According to r2SCAN, thortveitite (Sc2Si2O7) (space group C2/m) has a constant-volume heat capacity at 50 K of 15 J/(mol K), a constant-volume heat capacity at 100 K of 60 J/(mol K), a constant-volume heat capacity at 200 K of 135 J/(mol K), a constant-volume heat capacity at 298 K of 182 J/(mol K), a constant-volume heat capacity at 600 K of 240 J/(mol K) and a constant-volume heat capacity at 1000 K of 261 J/(mol K).

At the r2SCAN level, Co3Ir (space group P6_3/mmc, hexagonal) shows an E above hull of 16 meV/atom, a crystal binding energy relative to isolated atoms of 5.31 eV/atom, an electronic density of states at the Fermi level N(E_F) of 0.76 per eV per atom, a bare electronic specific heat coefficient γ of 7.16 mJ/(mol K²), a volumetric mass density of 13 g/cm^3 and a heat of formation with spin-orbit effects included of 0.014 eV/atom.